Calculated properties

| Formula | Space group | Theory | Cohesive energy per volume by diffusion Monte Carlo [eV/Å³] |
|---|---|---|---|
| Ca4Al6O13 | I-43m | derived from r2SCAN and from diffusion Monte Carlo on cohesion (with LDA's fixed nodes) | 0.416 |